{"formula": "Ga2TeSe2", "sg": "No. 109", "case": "conduction-band electrons", "xc": "r²SCAN + spin-orbit coupling", "maximum power factor per unit relaxation time (PF/τ) at 300 K [×10¹⁰ W/(m K² s)]": 13, "maximum power factor per unit relaxation time (PF/τ) at 600 K [×10¹⁰ W/(m K² s)]": 35, "maximum power factor per unit relaxation time (PF/τ) at 900 K [×10¹⁰ W/(m K² s)]": 49}
{"formula": "BaSi2P2", "sg": "P42mc", "case": "holes", "xc": "r²SCAN + spin-orbit coupling", "remark": "The undoped crystal's own electrons and holes change the coefficient by 10 μV/K or more up to 10¹⁸ per cm³ at 900 K, and the second set's often at heavier doping and lower temperature too. Those values hang on the gap, and on giving electrons and holes the same relaxation time. r2SCAN usually makes a gap too narrow. HSE06 gives these bands a gap of 1.33 eV", "maximum power factor per unit relaxation time (PF/τ) at 300 K [×10¹⁰ W/(m K² s)]": 2.2, "maximum power factor per unit relaxation time (PF/τ) at 600 K [×10¹⁰ W/(m K² s)]": 6.4, "maximum power factor per unit relaxation time (PF/τ) at 900 K [×10¹⁰ W/(m K² s)]": 12}
{"formula": "CaGe2O5", "sg": "P-1", "case": "holes", "xc": "HSE06 + spin-orbit coupling", "maximum power factor per unit relaxation time (PF/τ) at 300 K [×10¹⁰ W/(m K² s)]": 14, "maximum power factor per unit relaxation time (PF/τ) at 600 K [×10¹⁰ W/(m K² s)]": 21, "maximum power factor per unit relaxation time (PF/τ) at 900 K [×10¹⁰ W/(m K² s)]": 22}
{"formula": "CuGeSiP3", "sg": "No. 8", "case": "mobile holes (h⁺)", "xc": "HSE06 + spin-orbit coupling", "maximum power factor per unit relaxation time (PF/τ) at 300 K [×10¹⁰ W/(m K² s)]": 11, "maximum power factor per unit relaxation time (PF/τ) at 600 K [×10¹⁰ W/(m K² s)]": 23, "maximum power factor per unit relaxation time (PF/τ) at 900 K [×10¹⁰ W/(m K² s)]": 34}
{"formula": "Ca6TiO8", "sg": "Fm-3m", "case": "holes", "xc": "r²SCAN + spin-orbit coupling", "maximum power factor per unit relaxation time (PF/τ) at 300 K [×10¹⁰ W/(m K² s)]": 21, "maximum power factor per unit relaxation time (PF/τ) at 600 K [×10¹⁰ W/(m K² s)]": 34, "maximum power factor per unit relaxation time (PF/τ) at 900 K [×10¹⁰ W/(m K² s)]": 36}
{"formula": "HgCd4Se5", "sg": "No. 160", "case": "mobile holes (h⁺)", "xc": "r²SCAN + spin-orbit coupling", "remark": "The undoped crystal's own electrons and holes change the coefficient by 10 μV/K or more up to 10¹⁸ per cm³ at 600 K and up to 10¹⁹ at 900 K, and the second set's often at heavier doping and lower temperature too. Those values, of which some even have their sign reversed, hang on the gap, and on giving electrons and holes the same relaxation time. r2SCAN usually makes a gap too narrow. HSE06 gives these bands a gap of 0.86 eV", "maximum power factor per unit relaxation time (PF/τ) at 300 K [×10¹⁰ W/(m K² s)]": 3.2}
{"formula": "Li3AuO3", "sg": "P42/mnm", "case": "holes", "xc": "HSE06 + spin-orbit coupling", "maximum power factor per unit relaxation time (PF/τ) at 300 K [×10¹⁰ W/(m K² s)]": 7.6, "maximum power factor per unit relaxation time (PF/τ) at 600 K [×10¹⁰ W/(m K² s)]": 9.7, "maximum power factor per unit relaxation time (PF/τ) at 900 K [×10¹⁰ W/(m K² s)]": 9.9}
{"formula": "CuCoPtS4", "sg": "Imma", "case": "electrons", "xc": "r²SCAN + spin-orbit coupling", "remark": "The undoped crystal's own electrons and holes change the coefficient by 10 μV/K or more up to 10¹⁸ per cm³ at 600 K and up to 10¹⁹ at 900 K, and the second set's often at heavier doping and lower temperature too. Those values hang on the gap, and on giving electrons and holes the same relaxation time. r2SCAN usually makes a gap too narrow. HSE06 gives these bands a gap of 1.16 eV", "(PF/τ)_max (300 K, abs(S) ≥ 100 μV/K) [×10¹⁰ W/(m K² s)]": 24}
{"formula": "ZnSiN2", "sg": "No. 122", "case": "conduction-band electrons", "xc": "r²SCAN + spin-orbit coupling", "maximum power factor per unit relaxation time (PF/τ) at 300 K [×10¹⁰ W/(m K² s)]": 4.6, "maximum power factor per unit relaxation time (PF/τ) at 600 K [×10¹⁰ W/(m K² s)]": 13, "maximum power factor per unit relaxation time (PF/τ) at 900 K [×10¹⁰ W/(m K² s)]": 25}
{"formula": "La3BiO3", "sg": "C2/m", "case": "electrons", "xc": "r²SCAN + spin-orbit coupling", "remark": "The undoped crystal's own electrons and holes change the coefficient by 10 μV/K or more up to 10¹⁸ per cm³ at 600 K and up to 10²⁰ at 900 K, and the second set's often at heavier doping and lower temperature too. Those values, of which some even have their sign reversed, hang on the gap, and on giving electrons and holes the same relaxation time. r2SCAN usually makes a gap too narrow. HSE06 gives these bands a gap of 0.89 eV", "maximum power factor per unit relaxation time (PF/τ) at 300 K [×10¹⁰ W/(m K² s)]": 12, "maximum power factor per unit relaxation time (PF/τ) at 600 K [×10¹⁰ W/(m K² s)]": 23, "maximum power factor per unit relaxation time (PF/τ) at 900 K [×10¹⁰ W/(m K² s)]": 29}
{"formula": "AgTaO3", "sg": "No. 167", "case": "mobile holes (h⁺)", "xc": "HSE06 + spin-orbit coupling", "maximum power factor per unit relaxation time (PF/τ) at 300 K [×10¹⁰ W/(m K² s)]": 28, "maximum power factor per unit relaxation time (PF/τ) at 600 K [×10¹⁰ W/(m K² s)]": 34, "maximum power factor per unit relaxation time (PF/τ) at 900 K [×10¹⁰ W/(m K² s)]": 34}
{"formula": "TeSeO", "sg": "P21/m", "case": "electrons", "xc": "r²SCAN + spin-orbit coupling", "(PF/τ)_max (300 K, abs(S) ≥ 100 μV/K) [×10¹⁰ W/(m K² s)]": 11, "(PF/τ)_max (600 K, abs(S) ≥ 100 μV/K) [×10¹⁰ W/(m K² s)]": 38}
{"formula": "Sr5Ca3Si4", "sg": "No. 6", "case": "conduction-band electrons", "xc": "HSE06 + spin-orbit coupling", "maximum power factor per unit relaxation time (PF/τ) at 300 K [×10¹⁰ W/(m K² s)]": 5.1, "maximum power factor per unit relaxation time (PF/τ) at 600 K [×10¹⁰ W/(m K² s)]": 17, "maximum power factor per unit relaxation time (PF/τ) at 900 K [×10¹⁰ W/(m K² s)]": 30}
{"formula": "chalcopyrite BeSnAs2", "sg": "I-42d", "case": "electrons", "xc": "r²SCAN + spin-orbit coupling", "remark": "The undoped crystal's own electrons and holes change the coefficient by 10 μV/K or more up to 10¹⁸ per cm³ at 900 K, and the second set's often at heavier doping and lower temperature too. Those values hang on the gap, and on giving electrons and holes the same relaxation time. r2SCAN usually makes a gap too narrow. HSE06 gives these bands a gap of 1.22 eV", "(PF/τ)_max (300 K, abs(S) ≥ 100 μV/K) [×10¹⁰ W/(m K² s)]": 6.7, "(PF/τ)_max (600 K, abs(S) ≥ 100 μV/K) [×10¹⁰ W/(m K² s)]": 51}
{"formula": "Au2P3", "sg": "No. 12", "case": "conduction-band electrons", "xc": "r²SCAN + spin-orbit coupling", "remark": "The undoped crystal's own electrons and holes change the coefficient by 10 μV/K or more up to 10¹⁹ per cm³ at 300 K, up to 10²⁰ at 600 K and up to 10²⁰ at 900 K, and the second set's often at heavier doping and lower temperature too. Those values, of which some even have their sign reversed, hang on the overlap, and on giving electrons and holes the same relaxation time. r2SCAN can close a real gap. HSE06 gives these bands no gap", "maximum power factor per unit relaxation time (PF/τ) at 300 K [×10¹⁰ W/(m K² s)]": 6.2, "maximum power factor per unit relaxation time (PF/τ) at 600 K [×10¹⁰ W/(m K² s)]": 19, "maximum power factor per unit relaxation time (PF/τ) at 900 K [×10¹⁰ W/(m K² s)]": 37}
{"formula": "NaSnP", "sg": "No. 186", "case": "mobile holes (h⁺)", "xc": "HSE06 + spin-orbit coupling", "maximum power factor per unit relaxation time (PF/τ) at 300 K [×10¹⁰ W/(m K² s)]": 18, "maximum power factor per unit relaxation time (PF/τ) at 600 K [×10¹⁰ W/(m K² s)]": 35, "maximum power factor per unit relaxation time (PF/τ) at 900 K [×10¹⁰ W/(m K² s)]": 51}
{"formula": "β-MoTe2", "case": "mobile holes (h⁺)", "xc": "r²SCAN + spin-orbit coupling", "remark": "The undoped crystal's own electrons and holes change the coefficient by 10 μV/K or more up to 10²⁰ per cm³ at 300 K, up to 10²¹ at 600 K and up to 10²¹ at 900 K, and the second set's often at heavier doping and lower temperature too. Those values, of which some even have their sign reversed, hang on the overlap, and on giving electrons and holes the same relaxation time. r2SCAN can close a real gap. HSE06 gives these bands no gap", "maximum power factor per unit relaxation time (PF/τ) at 300 K [×10¹⁰ W/(m K² s)]": 10, "maximum power factor per unit relaxation time (PF/τ) at 600 K [×10¹⁰ W/(m K² s)]": 17, "maximum power factor per unit relaxation time (PF/τ) at 900 K [×10¹⁰ W/(m K² s)]": 16}
{"formula": "ZrCl", "sg": "No. 166", "case": "mobile holes (h⁺)", "xc": "r²SCAN + spin-orbit coupling", "remark": "The undoped crystal's own electrons and holes change the coefficient by 10 μV/K or more up to 10²⁰ per cm³ at 300 K, up to 10²⁰ at 600 K and up to 10²¹ at 900 K, and the second set's often at heavier doping and lower temperature too. Those values, of which some even have their sign reversed, hang on the overlap, and on giving electrons and holes the same relaxation time. r2SCAN can close a real gap. HSE06 gives these bands no gap", "maximum power factor per unit relaxation time (PF/τ) at 300 K [×10¹⁰ W/(m K² s)]": 0.78, "maximum power factor per unit relaxation time (PF/τ) at 600 K [×10¹⁰ W/(m K² s)]": 1.7, "maximum power factor per unit relaxation time (PF/τ) at 900 K [×10¹⁰ W/(m K² s)]": 1.3}
{"formula": "La3MgAlS7", "sg": "No. 173", "case": "mobile holes (h⁺)", "xc": "HSE06 + spin-orbit coupling", "maximum power factor per unit relaxation time (PF/τ) at 300 K [×10¹⁰ W/(m K² s)]": 6.4, "maximum power factor per unit relaxation time (PF/τ) at 600 K [×10¹⁰ W/(m K² s)]": 17, "maximum power factor per unit relaxation time (PF/τ) at 900 K [×10¹⁰ W/(m K² s)]": 23}
{"formula": "Ag2AsPSe4", "sg": "P1", "case": "holes", "xc": "HSE06 + spin-orbit coupling", "maximum power factor per unit relaxation time (PF/τ) at 300 K [×10¹⁰ W/(m K² s)]": 22, "maximum power factor per unit relaxation time (PF/τ) at 600 K [×10¹⁰ W/(m K² s)]": 45, "maximum power factor per unit relaxation time (PF/τ) at 900 K [×10¹⁰ W/(m K² s)]": 59}
{"formula": "2H-AlN", "case": "mobile holes (h⁺)", "xc": "HSE06 + spin-orbit coupling", "maximum power factor per unit relaxation time (PF/τ) at 300 K [×10¹⁰ W/(m K² s)]": 7.4, "maximum power factor per unit relaxation time (PF/τ) at 600 K [×10¹⁰ W/(m K² s)]": 25, "maximum power factor per unit relaxation time (PF/τ) at 900 K [×10¹⁰ W/(m K² s)]": 54}
{"formula": "Sr5SnSe6", "sg": "No. 12", "case": "conduction-band electrons", "xc": "HSE06 + spin-orbit coupling", "maximum power factor per unit relaxation time (PF/τ) at 300 K [×10¹⁰ W/(m K² s)]": 10, "maximum power factor per unit relaxation time (PF/τ) at 600 K [×10¹⁰ W/(m K² s)]": 28, "maximum power factor per unit relaxation time (PF/τ) at 900 K [×10¹⁰ W/(m K² s)]": 45}
{"formula": "OsSbSe", "sg": "No. 14", "case": "conduction-band electrons", "xc": "HSE06 + spin-orbit coupling", "maximum power factor per unit relaxation time (PF/τ) at 300 K [×10¹⁰ W/(m K² s)]": 29, "maximum power factor per unit relaxation time (PF/τ) at 600 K [×10¹⁰ W/(m K² s)]": 44, "maximum power factor per unit relaxation time (PF/τ) at 900 K [×10¹⁰ W/(m K² s)]": 50}
{"formula": "Ba2MgAs2", "sg": "No. 36", "case": "mobile holes (h⁺)", "xc": "r²SCAN + spin-orbit coupling", "remark": "The undoped crystal's own electrons and holes change the coefficient by 10 μV/K or more up to 10¹⁸ per cm³ at 900 K, and the second set's often at heavier doping and lower temperature too. Those values hang on the gap, and on giving electrons and holes the same relaxation time. r2SCAN usually makes a gap too narrow. HSE06 gives these bands a gap of 1.40 eV", "maximum power factor per unit relaxation time (PF/τ) at 300 K [×10¹⁰ W/(m K² s)]": 4.3, "maximum power factor per unit relaxation time (PF/τ) at 600 K [×10¹⁰ W/(m K² s)]": 12, "maximum power factor per unit relaxation time (PF/τ) at 900 K [×10¹⁰ W/(m K² s)]": 20}